Calculated properties

SrYAgSe2S (No. 63)
functional: r2SCAN with spin–orbit coupling
SO split-off energy: 0.18 eV
spin splitting of the valence band: 0.00 meV
valence-band spin-splitting constant: 0.00 eV Å
conduction-band spin splitting: 0.00 meV
k-linear conduction-band spin-splitting coefficient: 0.00 eV Å

DyAsS (Pnma)
functional: r2SCAN with spin–orbit coupling
remark: The undoped crystal's own electrons and holes change the coefficient by 10 μV/K or more up to 10¹⁹ per cm³ at 300 K, up to 10¹⁹ at 600 K and up to 10²⁰ at 900 K, and the second set's often at heavier doping and lower temperature too. Those values, of which some even have their sign reversed, hang on the gap, and on giving electrons and holes the same relaxation time. r2SCAN usually makes a gap too narrow. In the DFT code and without spin-orbit coupling, HSE06 gives these bands a gap of 0.03 eV
undoped Seebeck coefficient at 300 K in the density-of-states scattering model: 127 μV/K
undoped Seebeck coefficient at 600 K in the density-of-states scattering model: 92 μV/K
undoped Seebeck coefficient at 900 K in the density-of-states scattering model: 60 μV/K

Sr2ScUO6 (No. 14)
functional: DFT-HSE06
calculated bandgap: 3.9 eV

HfNb2Sn (No. 123)
functional: DFT-r2SCAN
mean imaginary part of the interband dielectric function from 800 to 2500 nm: 39

RuIrF6 (No. 148), T/K = 600
functional: DFT-r2SCAN
single-grain lattice thermal conductivity κ_l (a axis, 100 nm grain): 5.7 W/mK
lattice thermal conductivity κ_L of an individual 100 nm crystallite along the b axis: 5.7 W/mK
single-grain lattice thermal conductivity κ_l (c axis, 100 nm grain): 7.8 W/mK

BiCuGe2O6 (No. 15)
functional: DFT-r2SCAN
effective mass m_n* for electrons 13° away from the c axis: 0.59 mₑ
m_e* along b: 0.71 mₑ
m_e* at 13° from the (100) plane normal: 1.8 mₑ

SnGe4S6 (No. 216)
functional: DFT-r2SCAN
formation energy per atom: -0.3 eV atom⁻¹

CdSb4Te7 (P-3m1)
functional: optB86b-vdW
formation energy per atom: -0.1 eV atom⁻¹

Zr2Ni2Ge (No. 127)
functional: DFT-r2SCAN
mean imaginary part of the interband dielectric function from 800 to 2500 nm: 38

T2-MgAl2C2
functional: DFT-HSE06
high-frequency dielectric constant ε_∞: 7.14
refractive index: 2.67
birefringence δ: 0.176
sub-bandgap reflectance: 0.207
electronic polarisability: 9.14 Å³ per formula unit

AgZnInSe3 (No. 8), CB electrons
functional: r2SCAN with spin–orbit coupling
remark: The undoped crystal's own electrons and holes change the coefficient by 10 μV/K or more up to 10¹⁸ per cm³ at 600 K and up to 10¹⁸ at 900 K, and the second set's often at heavier doping and lower temperature too. Those values hang on the gap, and on giving electrons and holes the same relaxation time. r2SCAN usually makes a gap too narrow. HSE06 gives these bands a gap of 0.93 eV
absolute Seebeck coefficient S(T = 600 K) at doping level N = 1e+18 cm⁻³: -254 μV/K
absolute Seebeck coefficient S(T = 600 K) at doping level N = 1e+19 cm⁻³: -120 μV/K

Pd5GeSi (P4/mmm)
functional: DFT-r2SCAN
electronic density of states at the Fermi level N(E_F): 0.15 per eV per atom

Sc3CuIn2Al3 (P-62m)
functional: DFT-r2SCAN
ρ_ab (phonon-limited, 300 K): 29.77 μΩ cm
phonon-induced electrical resistivity in the c direction at 300 K: 70.03 μΩ cm
λ_e-ph: 0.337
electron mean free path λ (300 K): 6.199 nm

BN (boron nitride), diffusion of interstitial zirconium, zinc-blende, q=+2
functional: CCSD(T) embedded in RPA+
remark: this method missed its lab check
barrier to long-range migration in 3D: 3.58 eV

AlBiSe (No. 11), uniaxially strained by -2.4% along [010]
functional: r2SCAN+D3(BJ)
lowest zone-center optical phonon frequency (negative if imaginary): 49.54 cm-1

HfTa (No. 221)
functional: optB88-vdW
V/N: 20 Å³/atom

MgTaCo2 (No. 123), +1.6% biaxial strain in (001), no Poisson relaxation
functional: PET-OMat-S (machine-learned potential)
lowest zone-center optical phonon frequency (negative if imaginary): 137.5 cm-1

CrNbSe4S (No. 11), T/K = 600
functional: r2SCAN+rVV10
median v_g of heat-carrying phonons along the direction of lowest κ: 1.1 km/s
median lifetime of phonons carrying heat along the worst-conducting direction: 25 ps

GeTiO4 (No. 65), at the lattice parameters of GeSiO4
functional: DFT-HSE06
calculated bandgap: 3.2 eV

SnO2(101) (P42/mnm)/Ta2O5(100) (C2/c) heterojunction
functional: r2SCAN+rVV10 with HSE06 band edges
VBM of SnO2 relative to Ta2O5: -0.0716 eV
CBM of SnO2 relative to Ta2O5: -1.91 eV

TlAgBe2F6 (No. 15)
functional: DFT-HSE06
calculated min. direct gap: 5.39 eV
calculated energy gap including spin-orbit interaction: 5.12 eV
calculated E_g^dir (with SOC): 5.21 eV

LaNiZn11 (No. 12)
functional: DFT-r2SCAN
electric field gradient V_zz at La: 7.00 ×10²¹ V/m²
La quadrupolar asymmetry parameter η_Q: 0.74
magnitude of e²qQ/h at the La site: 34.9 MHz
highest pure quadrupole resonance frequency of lanthanum: 7.04 MHz
electric field gradient V_zz at Ni: -1.32 ×10²¹ V/m²
Ni quadrupolar asymmetry parameter η_Q: 0.93

BaGa2Sn4 (Cmmm)
functional: DFT-r2SCAN
reflectance at a wavelength of 450 nm: 70 %
reflectance at a wavelength of 550 nm: 68 %
reflectance at a wavelength of 633 nm: 71 %
reflectance at a wavelength of 650 nm: 71 %

Na2AgAs (No. 63)
functional: DFT-r2SCAN
largest component of the Pockels tensor: 0.00 pm/V
largest product of the cubed refractive index and the Pockels coefficient: 0.00 pm/V
maximum electro-optic figure of merit n³r/ε (ε along the field): 0.00 pm/V